r²SCAN predicts that NdOsH5 in Cmcm, orthorhombic has a mean electron mass of 0.74 electron masses.
r²SCAN predicts that NaScP2S6 in Fdd2 has a mean electron mass of 3.20 electron masses.